DFT results

formula	space group	theory	volume [Å³ per atom]
Y2NiRuHg2Zn6	R3m	r2SCAN	16.6